Calculated properties

| formula | space group | system | theory | result |
|---|---|---|---|---|
| Be2Sn2As3P | C2 | (30-1) surface | r2SCAN+rVV10 | E_surf 1.05 J m-2 |
| P6/mmm Li3N(10-10) on R-3m NaInSe2(01-12) | - | - | r2SCAN+rVV10 with HSE06 band edges | valence band offset E_v(Li3N) − E_v(NaInSe2) 1.15 eV; conduction band offset E_c(Li3N) − E_c(NaInSe2) 1.38 eV |
| Nb6PtRh | Pm-3, No. 200 | - | hybrid DFT (HSE06) | atomic volume 16.9 Å³/atom |
| HgTe2Zn | Pna2_1, No. 33 | at 300 K | r2SCAN+rVV10 | lattice thermal conductivity along the a axis 0.77 W/m·K; κ_L along b 0.81 W/m·K; κ_ph ∥ c 0.92 W/m·K |
| Cu3F12K2Li | C2, No. 5 | - | DFT (r2SCAN) | conduction-band effective mass 15.00 m_e |
| GeNi3S2Se2 | C2, No. 5 | - | DFT (r2SCAN) | energy above hull (E_hull) 84 meV per atom; atomisation energy per atom 3.93 eV atom⁻¹; calculated density 5.25 g/cm³ |
| SeTe2Y6 | C2/m, No. 12 | - | r2SCAN+rVV10 | single-crystal elastic constant C11 75.7 GPa; single-crystal elastic constant C12 50.5 GPa; single-crystal elastic constant C13 41.3 GPa; single-crystal elastic constant C22 115 GPa; single-crystal elastic constant C23 43.0 GPa; single-crystal elastic constant C33 108 GPa |
| Cs2TaI4Cl2 | C2/m | - | hybrid DFT (HSE06) | calculated minimum vertical gap between the valence and conduction bands 1.57 eV |
| Bi2CuO7V | P-1, No. 2 | - | r2SCAN+U | energy above hull (E_hull) 73 meV per atom; calculated density 7.13 g/cm³; DFT+SOC formation energy -1.424 eV atom⁻¹; total DOS at the Fermi energy calculated with SOC 0.08 per eV per atom |
| Au3Ti4V | P4/mmm, No. 123 | - | DFT (r2SCAN) | calculated density 10.4 g/cm³ |
| Br36Hf5Mg6Pd | P321, No. 150 | - | HSEsol | atomic volume 30.9 Å³/atom |
| In6IrMg2Sc2 | P4/mmm, No. 123 | - | DFT (r2SCAN) | lightness (L*) 80; CIE 1976 a* coordinate 1; CIELAB yellow-blue coordinate b* 6; chroma C* 6 |
| CuGe2Ti2 | C2/m, No. 12 | - | DFT (r2SCAN) | lightness (L*) 75; CIE 1976 a* coordinate 0.00; CIELAB yellow-blue coordinate b* 2; chroma C* 2 |
| BaSc2Ni9 | R-3m | - | r2SCAN + SOC | spin magnetisation 0.14 T |
| Fe3MnNi3Pt | Imm2, No. 44 | -0.5% biaxial strain in the (001) plane | vdW-DF2 | D(E) averaged from about 0.2 eV below to about 0.2 eV above E_F 1.048 states/eV per atom; DOS spin polarization near E_F -7.38 %; maximum spin magnetic moment on a single atom 2.842 Bohr magnetons |
| GePd2Si | Pmc2_1, No. 26 | - | DFT (r2SCAN) | DOS at E_F 0.25 per eV per atom |